First-principles data

formula & symmetry & functional & DOS at the Fermi level [per eV per atom] \\
\hline
Hf4NiGa & I422 & DFT (r2SCAN) & 0.99 \\